First-principles data

compound  case  theory  frequency of the lowest Γ-point optical mode (negative values denote imaginary frequencies) [cm-1]  mean phonon thermal conductivity κ_ph at a temperature of 300 K [W/m·K]  300 K lattice thermal conductivity (LTC) transverse to the c axis [W/m·K]  κ_L along the c axis at 300 K [W/m·K]  lattice thermal conductivity (κ_xx + κ_yy + κ_zz)/3 at 300 K with one isotope per element [W/m·K]  measured
rhombohedral perovskite potassium niobate  uniaxial strain ε = +0.5% along [0001]  DFT (PBEsol)  178.0  8.119  8.287  7.783  8.166  unstrained KNbO3 (orthorhombic, Amm2): thermal conductivity = 4 W/(m K)